[r²SCAN] BaAg4Sn (F-43m): ω_p = 0.43 eV, rms Fermi velocity ⟨v_F²⟩^(1/2) = 2.86 ×10⁵ m/s, figure of merit ρ_0λ = 836 ×10⁻¹⁶ Ω m²
[r²SCAN] HfPd9Ga2 (P4/mmm): ω_p = 3.47 eV, rms Fermi velocity ⟨v_F²⟩^(1/2) = 3.48 ×10⁵ m/s, figure of merit ρ_0λ = 16.9 ×10⁻¹⁶ Ω m², minimum unscreened plasma frequency = 2.93 eV, maximum Drude plasma frequency = 3.71 eV, resistivity × MFP along the best axis = 16.1 ×10⁻¹⁶ Ω m²
[r²SCAN] BaSrRh2In4 (Amm2): ω_p = 3.90 eV, rms Fermi velocity ⟨v_F²⟩^(1/2) = 5.74 ×10⁵ m/s, figure of merit ρ_0λ = 19.6 ×10⁻¹⁶ Ω m², minimum unscreened plasma frequency = 2.95 eV, maximum Drude plasma frequency = 4.48 eV, resistivity × MFP along the best axis = 14.7 ×10⁻¹⁶ Ω m²
[r²SCAN] Pd4CuAl (Cmmm): ω_p = 5.82 eV, rms Fermi velocity ⟨v_F²⟩^(1/2) = 7.51 ×10⁵ m/s, figure of merit ρ_0λ = 11.5 ×10⁻¹⁶ Ω m², minimum unscreened plasma frequency = 5.18 eV, maximum Drude plasma frequency = 6.39 eV, resistivity × MFP along the best axis = 10.0 ×10⁻¹⁶ Ω m²
[r²SCAN] Ti2Pd3Au4 (C2/m): ω_p = 2.98 eV, rms Fermi velocity ⟨v_F²⟩^(1/2) = 3.66 ×10⁵ m/s, figure of merit ρ_0λ = 22.0 ×10⁻¹⁶ Ω m², minimum unscreened plasma frequency = 2.51 eV, maximum Drude plasma frequency = 3.43 eV, resistivity × MFP along the best axis = 17.3 ×10⁻¹⁶ Ω m²
[r²SCAN+rVV10] Bi2SbTe (R-3m): ω_p = 8.48 eV, rms Fermi velocity ⟨v_F²⟩^(1/2) = 11.6 ×10⁵ m/s, figure of merit ρ_0λ = 8.42 ×10⁻¹⁶ Ω m², minimum unscreened plasma frequency = 8.33 eV, maximum Drude plasma frequency = 8.78 eV, resistivity × MFP along the best axis = 8.02 ×10⁻¹⁶ Ω m²
[r²SCAN] BaCu4As3 (P4/mmm): ω_p = 4.35 eV, rms Fermi velocity ⟨v_F²⟩^(1/2) = 5.86 ×10⁵ m/s, figure of merit ρ_0λ = 15.6 ×10⁻¹⁶ Ω m², minimum unscreened plasma frequency = 3.25 eV, maximum Drude plasma frequency = 4.81 eV, resistivity × MFP along the best axis = 13.0 ×10⁻¹⁶ Ω m²
[r²SCAN] VNi4Zn (C2/m): ω_p = 4.29 eV, rms Fermi velocity ⟨v_F²⟩^(1/2) = 3.14 ×10⁵ m/s, figure of merit ρ_0λ = 8.85 ×10⁻¹⁶ Ω m², minimum unscreened plasma frequency = 3.26 eV, maximum Drude plasma frequency = 5.65 eV, resistivity × MFP along the best axis = 5.40 ×10⁻¹⁶ Ω m²
[r²SCAN] La2Ir5P3 (Ibam): ω_p = 2.27 eV, rms Fermi velocity ⟨v_F²⟩^(1/2) = 2.36 ×10⁵ m/s, figure of merit ρ_0λ = 25.0 ×10⁻¹⁶ Ω m², minimum unscreened plasma frequency = 1.82 eV, maximum Drude plasma frequency = 2.63 eV, resistivity × MFP along the best axis = 18.9 ×10⁻¹⁶ Ω m²
[r²SCAN] Sr3Pd3Al (C2/m): ω_p = 2.63 eV, rms Fermi velocity ⟨v_F²⟩^(1/2) = 3.73 ×10⁵ m/s, figure of merit ρ_0λ = 30.4 ×10⁻¹⁶ Ω m², minimum unscreened plasma frequency = 2.14 eV, maximum Drude plasma frequency = 2.91 eV, resistivity × MFP along the best axis = 27.6 ×10⁻¹⁶ Ω m²
[r²SCAN] CrPt9Zn2 (P4/mmm): ω_p = 3.84 eV, rms Fermi velocity ⟨v_F²⟩^(1/2) = 3.15 ×10⁵ m/s, figure of merit ρ_0λ = 11.5 ×10⁻¹⁶ Ω m², minimum unscreened plasma frequency = 3.52 eV, maximum Drude plasma frequency = 3.98 eV, resistivity × MFP along the best axis = 10.7 ×10⁻¹⁶ Ω m²
[r²SCAN] RuPd (P4/nmm): ω_p = 7.19 eV, rms Fermi velocity ⟨v_F²⟩^(1/2) = 5.30 ×10⁵ m/s, figure of merit ρ_0λ = 5.30 ×10⁻¹⁶ Ω m², minimum unscreened plasma frequency = 5.04 eV, maximum Drude plasma frequency = 8.05 eV, resistivity × MFP along the best axis = 4.19 ×10⁻¹⁶ Ω m²
[r²SCAN] Ho6Mn23 (Fm-3m): ω_p = 1.63 eV, rms Fermi velocity ⟨v_F²⟩^(1/2) = 2.06 ×10⁵ m/s, figure of merit ρ_0λ = 42.1 ×10⁻¹⁶ Ω m², spin polarization of the current = 85 %
[r²SCAN] Ti8NiCu3 (P4/mmm): ω_p = 2.87 eV, rms Fermi velocity ⟨v_F²⟩^(1/2) = 2.97 ×10⁵ m/s, figure of merit ρ_0λ = 20.3 ×10⁻¹⁶ Ω m², minimum unscreened plasma frequency = 2.47 eV, maximum Drude plasma frequency = 3.05 eV, resistivity × MFP along the best axis = 16.9 ×10⁻¹⁶ Ω m²
[r²SCAN] Zr2Pt9Ge (P4/mmm): ω_p = 1.72 eV, rms Fermi velocity ⟨v_F²⟩^(1/2) = 2.75 ×10⁵ m/s, figure of merit ρ_0λ = 48.7 ×10⁻¹⁶ Ω m², minimum unscreened plasma frequency = 1.43 eV, maximum Drude plasma frequency = 1.85 eV, resistivity × MFP along the best axis = 43.5 ×10⁻¹⁶ Ω m²
[r²SCAN] Sc4RhPdCu2 (R-3m): ω_p = 5.08 eV, rms Fermi velocity ⟨v_F²⟩^(1/2) = 5.34 ×10⁵ m/s, figure of merit ρ_0λ = 10.6 ×10⁻¹⁶ Ω m², minimum unscreened plasma frequency = 5.01 eV, maximum Drude plasma frequency = 5.11 eV, resistivity × MFP along the best axis = 10.5 ×10⁻¹⁶ Ω m²
[r²SCAN] La3Pd3Ag (C2/m): ω_p = 2.79 eV, rms Fermi velocity ⟨v_F²⟩^(1/2) = 3.39 ×10⁵ m/s, figure of merit ρ_0λ = 22.8 ×10⁻¹⁶ Ω m², minimum unscreened plasma frequency = 2.49 eV, maximum Drude plasma frequency = 3.00 eV, resistivity × MFP along the best axis = 19.9 ×10⁻¹⁶ Ω m²
[r²SCAN+rVV10] Sn4SbSeS2 (P2/m): ω_p = 4.22 eV, rms Fermi velocity ⟨v_F²⟩^(1/2) = 7.19 ×10⁵ m/s, figure of merit ρ_0λ = 21.4 ×10⁻¹⁶ Ω m², minimum unscreened plasma frequency = 3.87 eV, maximum Drude plasma frequency = 4.42 eV, resistivity × MFP along the best axis = 19.5 ×10⁻¹⁶ Ω m²
[r²SCAN] SrLaIr (P21/m): ω_p = 2.34 eV, rms Fermi velocity ⟨v_F²⟩^(1/2) = 3.94 ×10⁵ m/s, figure of merit ρ_0λ = 38.1 ×10⁻¹⁶ Ω m², minimum unscreened plasma frequency = 1.85 eV, maximum Drude plasma frequency = 2.62 eV, resistivity × MFP along the best axis = 32.1 ×10⁻¹⁶ Ω m²
[r²SCAN] Mg2CuAuBi2 (Pm): ω_p = 2.70 eV, rms Fermi velocity ⟨v_F²⟩^(1/2) = 6.35 ×10⁵ m/s, figure of merit ρ_0λ = 45.0 ×10⁻¹⁶ Ω m², minimum unscreened plasma frequency = 2.55 eV, maximum Drude plasma frequency = 2.89 eV, resistivity × MFP along the best axis = 39.3 ×10⁻¹⁶ Ω m²
[r²SCAN] VCuSi2 (P4/nmm): ω_p = 1.57 eV, rms Fermi velocity ⟨v_F²⟩^(1/2) = 2.49 ×10⁵ m/s, figure of merit ρ_0λ = 61.4 ×10⁻¹⁶ Ω m², minimum unscreened plasma frequency = 1.47 eV, maximum Drude plasma frequency = 1.76 eV, resistivity × MFP along the best axis = 53.3 ×10⁻¹⁶ Ω m²
[r²SCAN] BaAu2Zn3 (P6/mmm): ω_p = 5.28 eV, rms Fermi velocity ⟨v_F²⟩^(1/2) = 6.89 ×10⁵ m/s, figure of merit ρ_0λ = 14.2 ×10⁻¹⁶ Ω m², minimum unscreened plasma frequency = 4.15 eV, maximum Drude plasma frequency = 7.00 eV, resistivity × MFP along the best axis = 8.82 ×10⁻¹⁶ Ω m²
[r²SCAN] ordered LaGa0.5Al1.5 (Fmmm): ω_p = 3.50 eV, rms Fermi velocity ⟨v_F²⟩^(1/2) = 4.74 ×10⁵ m/s, figure of merit ρ_0λ = 20.0 ×10⁻¹⁶ Ω m², minimum unscreened plasma frequency = 2.89 eV, maximum Drude plasma frequency = 3.81 eV, resistivity × MFP along the best axis = 17.2 ×10⁻¹⁶ Ω m²
[r²SCAN] MgPd3B (C2): ω_p = 3.55 eV, rms Fermi velocity ⟨v_F²⟩^(1/2) = 5.40 ×10⁵ m/s, figure of merit ρ_0λ = 22.5 ×10⁻¹⁶ Ω m², minimum unscreened plasma frequency = 3.01 eV, maximum Drude plasma frequency = 4.37 eV, resistivity × MFP along the best axis = 16.3 ×10⁻¹⁶ Ω m²